DFT results

r²SCAN gives Zn₂PdCa₂P₃ [No. 194] a cell volume V (Z = 2) of 310.2 Å³.

r²SCAN predicts that KB₂PO₆ [No. 9] has a cell volume V (Z = 4) of 424.8 Å³.

r2SCAN-L gives Cr3Si [Fm-3m] (remark: doubtful) a cell volume V of 187.2 Å³ and a number of atoms in the cell of 16.

r²SCAN gives BiKF₄ [No. 166] a cell volume V (hexagonal axes) of 307.4 Å³ and a number of formula units Z of 3.

GGA-PBEsol gives PtRbF₆ [No. 166] a cell volume V (hexagonal axes) of 394.7 Å³, a number of formula units Z of 3 and a volume per atom of 16.44 Å³.

GFN1-xTB (tight binding) predicts that NbTiMoS6 [P3m1] (remark: doubtful: it relaxed to a cell whose proportions differ from the given one's by over 8%) has a cell volume V of 150.1 Å³ and a number of atoms in the cell of 9.

r²SCAN predicts that PdCoAs₆ [No. 12] has a cell volume V (32 atoms) of 601.6 Å³ and a volume per atom of 18.80 Å³.

r²SCAN gives Ag6Au5In [Immm] a cell volume V (24 atoms) of 424.6 Å³.